Formula; Symmetry; System; Method; Remark; Result
La2O2Te; I4/mmm; interstitial O, in the growth that favours it most; r2SCAN with HSE06 band edges; further charges may be stable; formation energy with the Fermi level at midgap 0.71 eV
Ti5C4H; C2/m, #12; -; r2SCAN; -; bulk modulus B 219 GPa
molybdenum dinitride; P6_3/mmc, #194; ε_[11-20] = +2.4%, uniaxial; r2SCAN; without LO-TO splitting; highest optical phonon frequency at Γ 1121 1/cm
Ni2CoSc6; Immm, #71; -; r2SCAN; -; atomic volume 18.7 Å³/atom
ordered LaP0.5Sb0.5; P4/mmm, #123; -; PBEsol; -; bulk modulus B 65 GPa
ScRb2Si4O10F; P2_1/m, #11; -; r2SCAN; -; "E above hull 0.0 meV per atom; E_coh 6.09 eV/atom; density ρ 3.19 g/cm^3"
Al2PtPd3Y2; P3m1, #156; -; r2SCAN; -; resistivity–mean free path product along the worst axis 19.0 ×10⁻¹⁶ Ω m²
ordered SrGe1.5Si0.5; Fmmm, #69; -; r2SCAN; elastically unstable; density ρ 4.61 g/cm^3
stannic pyrophosphate; P-1, #2; -; r2SCAN; without LO-TO splitting; highest optical phonon frequency at Γ 1253 1/cm
Zn5Mn; Cmmm, #65; -; r2SCAN; -; magnetic moment per atom 0.00 μ_B/atom
ZrHf2S4Se2; Cm, #8; isolated sheet, 2L; rVV10; -; theoretical energy gap 0.81 eV
CaY2Mg3; P4/mmm; -; r2SCAN; -; "plasma frequency 3.41 eV; v_F,rms 3.79 ×10⁵ m/s; ρ_0 × λ 18.0 ×10⁻¹⁶ Ω m²; minimum plasma frequency 3.13 eV; Drude plasma energy (maximum over directions) 3.54 eV; product of resistivity and electron mean free path along the most favourable axis 17.1 ×10⁻¹⁶ Ω m²"
SrBa2SiO; P4/mmm, #123; -; r2SCAN+rVV10; -; "electric field gradient V_zz at Ba -12.1 ×10²¹ V/m²; η_Q(Ba) 0.02; magnitude of C_Q(Ba) 69.2 MHz; highest Ba NQR frequency 34.6 MHz; electric field gradient V_zz at Sr -10.3 ×10²¹ V/m²; η_Q(Sr) 0.00"
Cs2Pd3Se4; Fmmm; -; r2SCAN+rVV10; -; "theoretical derivative of the smallest direct gap with respect to ln V 1.72 eV; bulk modulus of elasticity 22.5 GPa"
D022 vanadium trialuminide; I4/mmm, #139; -; PET-OMat-S (machine-learned potential); -; atomic volume 14.7 Å³/atom
C9H7Mo2N7O6; P-1; -; r2SCAN+rVV10; -; "E above hull 240 meV per atom; E_coh 5.25 eV/atom; density ρ 2.46 g/cm^3"